[r2SCAN+rVV10] Y3Sb2Se (No. 71): reflectance at 450 nm = 35 %, reflectance at 550 nm = 34 %, reflectance at 633 nm = 30 %, reflectance at 650 nm = 30 %
[DFT-r2SCAN] Rh4Zn2InSn (No. 123): reflectance at 450 nm = 47 %, reflectance at 550 nm = 54 %, reflectance at 633 nm = 52 %, reflectance at 650 nm = 52 %
[DFT-r2SCAN] PtZnGe (No. 216): reflectance at 450 nm = 31 %, reflectance at 550 nm = 71 %, reflectance at 633 nm = 82 %, reflectance at 650 nm = 83 %
[DFT-r2SCAN] Mg3Pd4 (No. 148): reflectance at 450 nm = 55 %, reflectance at 550 nm = 62 %, reflectance at 633 nm = 66 %, reflectance at 650 nm = 66 %
[DFT-r2SCAN] CaYMgIn (No. 216): reflectance at 450 nm = 58 %, reflectance at 550 nm = 54 %, reflectance at 633 nm = 57 %, reflectance at 650 nm = 56 %
[DFT-r2SCAN] Cr2Mn3Ga (No. 123): reflectance at 450 nm = 44 %, reflectance at 550 nm = 43 %, reflectance at 633 nm = 48 %, reflectance at 650 nm = 50 %
[DFT-r2SCAN] EuZnPH (P63mc): reflectance at 450 nm = 32 %, reflectance at 550 nm = 27 %, reflectance at 633 nm = 24 %, reflectance at 650 nm = 23 %
[DFT-r2SCAN] MgAu4Zn2 (No. 139): reflectance at 450 nm = 72 %, reflectance at 550 nm = 80 %, reflectance at 633 nm = 81 %, reflectance at 650 nm = 81 %
[DFT-r2SCAN] Li2PtP2 (No. 127): reflectance at 450 nm = 30 %, reflectance at 550 nm = 26 %, reflectance at 633 nm = 22 %, reflectance at 650 nm = 22 %
[DFT-r2SCAN] LaIrGa2 (P21/m): reflectance at 450 nm = 48 %, reflectance at 550 nm = 55 %, reflectance at 633 nm = 54 %, reflectance at 650 nm = 54 %
[DFT-r2SCAN] YTiCo (No. 129): reflectance at 450 nm = 55 %, reflectance at 550 nm = 43 %, reflectance at 633 nm = 53 %, reflectance at 650 nm = 54 %
[DFT-r2SCAN] YZr8 (No. 139): reflectance at 450 nm = 52 %, reflectance at 550 nm = 53 %, reflectance at 633 nm = 59 %, reflectance at 650 nm = 60 %